{"compound": "homoepitaxial Ag(100) film grown at 30 ML/s, 360 K and +2% strain", "method": "PBE", "activation energy for step descent [eV]": 0.453}
{"compound": "Cu/Pd(100) system at a strain of −2%, a growth temperature of 380 K and a deposition flux of 0.5 monolayers/s", "method": "VASP (PBE)", "activation energy for step descent [eV]": 0.490, "log₁₀ of the island number density in cm⁻²": 12.82, "proportion of seed left uncovered after 1 monolayers [%]": 1.45, "atoms embedded in the seed layer by exchange [%]": 0.0}